DFT results

Q: What does PET-OMat-S (machine-learned potential) give for Mn2AlB2 MAB phase [Cmmm] ([100] axis strained uniaxially by -2%)?
A: The lowest zone-center optical phonon frequency (negative if imaginary) is 208.3 cm^-1.

Q: What does r²SCAN+U give for Na2Fe(CO3)(PO4) [P21/m]?
A: The asymptotic Curie temperature is -39 K.

Task: estimate the r²SCAN with HSE06 band edges result for thulium replacing gallium in GaN (gallium nitride) (growth conditions most conducive to defect formation).
Answer: midgap formation energy 1.52 eV

Q: What does r²SCAN+rVV10 give for Al1 As1 Cd1 Se1 [R3m] (T/K = 600)?
A: The median phonon MFP for thermal transport is 21 nm, the v_median of heat-carrying phonons is 2.3 km/s and the κ-weighted median phonon relaxation time is 9.8 ps.

Task: estimate the HSE result for Cs3 F2 H1 [I4/mmm].
Answer: computed smallest direct gap 4.01 eV and computed E_g (with SOC) 4.01 eV

Task: estimate the r²SCAN result for Ca2 Ga1 Zn7 [P-4m2].
Answer: volume-specific absorption cross-section σ_abs/V of a small sphere in H₂O (400–700 nm) 23 μm²/μm³ and volume-specific absorption cross-section σ_abs/V of a small sphere in H₂O (700–1350 nm) 3.6 μm²/μm³

Task: estimate the linear response in r²SCAN result for Ge2 La1 Mg1 Ni2 [P-3m1].
Answer: electron-phonon mass enhancement parameter λ at the r2SCAN level 1.08

Task: estimate the N12 result for γ-TeO2 [P212121] (sheared by +4.5% between the [010] and [001] axes).
Answer: ε(0) 15.3
Experimentally, unstrained TeO2 (P41212) has a static permittivity of 23.4 (single crystal, 298 K).

Task: estimate the HSE06 + spin-orbit coupling result for conduction electrons in Se6 Sn1 Sr5 [C2/m].
Answer: thermoelectric power (TEP) at 600 K with doping of 1e+18 per cubic centimetre -580 μV K⁻¹, thermoelectric power (TEP) at 600 K with doping of 1e+19 per cubic centimetre -382 μV K⁻¹, thermoelectric power (TEP) at 600 K with doping of 1e+20 per cubic centimetre -193 μV K⁻¹ and thermoelectric power (TEP) at 600 K with doping of 1e+21 per cubic centimetre -50 μV K⁻¹

Task: estimate the r²SCAN+rVV10 with HSE06 band edges result for a LaCuO2(01-12) [R-3m]/CaS(100) [Fm-3m] stack.
Answer: band offset VBM(LaCuO2) − VBM(CaS) -0.450 eV and band offset CBM(LaCuO2) − CBM(CaS) -0.0287 eV

Q: What does r²SCAN with HSE06 band edges give for a fluorine dopant on a sulfur site (FS) in Al4 Ba1 S7 [Pmn21] (at (0, 0.86, 0.52) on Wyckoff site 2a, growth optimized to form this defect)?
A: The midgap formation energy is 0.47 eV.

Q: What does r²SCAN give for N3 P1 Ti1 [Amm2] (T/K = 600)?
A: The lattice thermal conductivity along the a axis is 14 W/(m·K), the κ_ph ∥ b is 9.6 W/(m·K) and the κ_L,c is 4.8 W/(m·K).

Q: What does PET-MAD-S 1.6 (machine-learned potential) give for stannite CuZn2InS4 [I-42m] (+0.8% uniaxial strain along [110])?
A: The volume is 20.5 Å³ per atom.

Q: What does r²SCAN give for B1 Ir6 Mn2 [Fm-3m]?
A: The bulk modulus is 270 GPa.

Task: estimate the r²SCAN with HSE06 band edges result for N on O's site in Ca3(PO4)2 [R-3m] (site 18h at 0.16 0.84 0.57) (remark: further charges may be stable).
Answer: 0–0 transition energy for electron capture starting from charge state 0 4.88 eV, relaxation energy for electron capture in charge state 0 1.68 eV, avg. phonon energy (e⁻ capture at q = 0) 73 meV, HR factor S, lower limit (e⁻ capture, charge state 0) 23.0 and PL band maximum ħω_max for radiative capture of a CBM electron in charge state 0 3.21 eV

Q: What does r²SCAN give for Ti4Bi2P [I4/mcm]?
A: The imaginary part of the dielectric constant due to interband transitions at 3 eV is 13 and the imaginary part of the dielectric constant due to interband transitions at 5 eV is 11.